First-principles data

Sc3PdPt2Ga3 (space group P-62m, No. 189); DFT-r2SCAN; average volume of scandium atoms by Bader partitioning: 10.6 Å3; average volume of palladium atoms by Bader partitioning: 20.8 Å3; average volume of platinum atoms by Bader partitioning: 25.6 Å3; average volume of gallium atoms by Bader partitioning: 16.9 Å3
C24H28B2N4Ni (space group P-1); r2SCAN+rVV10; average volume of nitrogen atoms by Bader partitioning: 11.2 Å3; average volume of hydrogen atoms by Bader partitioning: 6.9 Å3; average volume of nickel atoms by Bader partitioning: 10.1 Å3; average volume of boron atoms by Bader partitioning: 2.3 Å3; average volume of carbon atoms by Bader partitioning: 11.1 Å3
La6Ag5Sn (space group Immm, No. 71); DFT-r2SCAN; average volume of lanthanum atoms by Bader partitioning: 25.1 Å3; average volume of silver atoms by Bader partitioning: 30.6 Å3; average volume of tin atoms by Bader partitioning: 36.9 Å3
Au4In3 (space group I4/mmm); DFT-r2SCAN; average volume of gold atoms by Bader partitioning: 22.3 Å3; average volume of indium atoms by Bader partitioning: 17.7 Å3
Zn3Ga2 (space group R-3m); DFT-r2SCAN; average volume of zinc atoms by Bader partitioning: 14.8 Å3; average volume of gallium atoms by Bader partitioning: 16.8 Å3
Rb2Li4Gd4S9 (space group C2/m); DFT-r2SCAN; average volume of rubidium atoms by Bader partitioning: 27.6 Å3; average volume of lithium atoms by Bader partitioning: 3.6 Å3; average volume of gadolinium atoms by Bader partitioning: 16.9 Å3; average volume of sulfur atoms by Bader partitioning: 34.2 Å3
Y3(SeO3)4F (space group P63); DFT-r2SCAN; average volume of yttrium atoms by Bader partitioning: 12.2 Å3; average volume of selenium atoms by Bader partitioning: 17.6 Å3; average volume of oxygen atoms by Bader partitioning: 15.3 Å3; average volume of fluorine atoms by Bader partitioning: 12.8 Å3
SrYGa4 (space group I-4m2); DFT-r2SCAN; average volume of strontium atoms by Bader partitioning: 18.9 Å3; average volume of yttrium atoms by Bader partitioning: 18.1 Å3; average volume of gallium atoms by Bader partitioning: 24.9 Å3